Computed values

At the DFT-r2SCAN level, Zn2GaO2N in Cmc21 shows a static dielectric constant of 9.7. According to DFT-r2SCAN, Ba6Rh2Ag in P-31m has a density of 4.68 g/cm³, an energy above competing phases of 24 meV/atom, a cohesive energy of 3.09 eV/atom and a states at Fermi level of 0.63 per eV per atom. At the DFT-r2SCAN level, TaRhPd in Cmcm shows a states at Fermi level with spin-orbit coupling of 0.26 per eV per atom. According to MACE-MPA-0 (machine-learned potential), InB3P2Sb2 in C2 has a lowest optical phonon at the zone centre (negative if imaginary) of 74.08 cm⁻¹. At the DFT-PBEsol level, Ni4Cu5In3 in P3m1 shows a formation energy of -0.02 eV per atom. According to DFT-PBEsol, La4Bi2Sb in I-42d has a formation energy of -1.02 eV per atom. According to DFT-r2SCAN, Ba(N3)Cl in P21/m has a rms displacement along one axis at 0 K (Ba) of 0.040 Å, a rms displacement along one axis at 0 K (N) of 0.070 Å and a rms displacement along one axis at 0 K (Cl) of 0.059 Å. At the DFT-r2SCAN level, Hf2Mn3Ge in R-3m shows a shear modulus of 95 GPa and a Young's modulus of 213 GPa. According to GAM, the (100) surface of AuAg8 in I4/mmm (8.6 Å thin film) (remark: doubtful: it includes the strain energy of another functional's geometry) has a surface energy of 0.75 J/m². According to r2SCAN + SOC, mobile holes (h⁺) in cubic CsLiMoO4 has a Seebeck coefficient at 600 K (doping 1e+18 per cm³) of 865 μV/K, a Seebeck coefficient at 600 K (doping 1e+19 per cm³) of 667 μV/K, a Seebeck coefficient at 600 K (doping 1e+20 per cm³) of 468 μV/K and a Seebeck coefficient at 600 K (doping 1e+21 per cm³) of 269 μV/K. According to DFT-r2SCAN, RbAgH2Cl4 in I222 (remark: doubtful) has a hole mass (harmonic mean over directions) of 3.175 m_e. According to DFT-r2SCAN, Cs7(CN)Br6 in Cm has a bulk modulus of 15 GPa. At the r2SCAN+rVV10 level, AlGeTe3 in P-31m shows a bulk modulus of 29 GPa. At the r2SCAN+rVV10 level, Rb4AgPu3S8 in R-3m shows a sizes of spin moments (with spin-orbit coupling, Pu) of 4.08 μB and a net spin moment (with spin-orbit coupling) of 12.54 μB per formula unit. At the DFT-r2SCAN level, 99Ru Mössbauer spectroscopy of BaRuV2O8 in C2/m shows an isomer shift against Ru metal (Ru) of -0.18 mm/s, a quadrupole coupling (Ru) of 1.27 mm/s, a field gradient Vzz (Ru) of 16.3 ×10²¹ V/m² and a field gradient's asymmetry (Ru) of 0.19. According to rVV10, SnMn2S6 in P-3m1 has a lowest optical phonon at the zone centre (negative if imaginary) of 24.25 cm⁻¹.